DFT results

Formula	Symmetry	System	Functional	Remark	Result
barium iron iridium oxide (BaFeIrO₆)	P312	at 1.5 GPa	r2SCAN-L	doubtful	maximum atom-resolved spin moment 1.914 μB
Fe-Rh-Pd compound Fe₆RhPd₁₂	R3̄	-	DFT-r2SCAN	-	minimum iron–palladium bond distance d_min 2.63 angstrom; minimum rhodium–palladium bond distance d_min 2.75 angstrom
Ge3 Ni1 Pd1 Ru2 Si1	Cm	-	DFT-HSE06	-	average DOS within approximately ±0.4 eV of the Fermi level 0.211 states/eV per atom
Al2 N8 Si2 Sr5	Pbcn	-	r2SCAN shifted to the HSE06 gap	-	photon energy hν at the 1 per micron onset of direct absorption 3.87 eV; calculated offset of the absorption onset above the band gap 0.16 eV; photon energy hν at the 10 per micron onset of direct absorption 4.41 eV; linear absorption coefficient (direct transitions, 589 nm) 0.00 per μm; ideal PCE at 0.5 μm absorber thickness (direct transitions only) 0.3 %
MgTe(112̄0) with a ZrMo₂(100) overlayer	-	-	r2SCAN+rVV10 with HSE06 band edges	this method failed a lab check: a barrier's change between two metals on one substrate	Φ_Bn 0.83 eV; Φ_Bp 2.29 eV
La-Rh-In compound LaRh₄In	F4̄3m	-	DFT-r2SCAN	-	absorption cross section per unit volume of a small sphere in water from 400 to 700 nm 16 μm²/μm³; absorption cross section per unit volume of a small sphere in water from 700 to 1350 nm 3.8 μm²/μm³
Sr-Cu-Au compound SrCu₂Au₃	P6/mmm	-	DFT-r2SCAN	-	unscreened intraband plasma energy 6.10 eV; smallest principal value of unscreened ħω_p 5.56 eV; plasmonic quality factor −ε_1/ε_2 at 633 nm 1.2; opaque-surface solar absorptance α_sol 30 %; light transmittance τ_v of a 10 nm layer 43 %; width of the photon-energy range with hyperbolic dispersion 0.00 eV
calcium magnesium cobalt oxide (CaMg₁₄CoO₁₆)	P4/mmm	-	r2SCAN+U	-	one-dimensional rms displacement of Ca atoms at 0 K 0.039 angstrom; one-dimensional rms displacement of Mg atoms at 0 K 0.048 angstrom; one-dimensional rms displacement of Co atoms at 0 K 0.038 angstrom; one-dimensional rms displacement of O atoms at 0 K 0.052 angstrom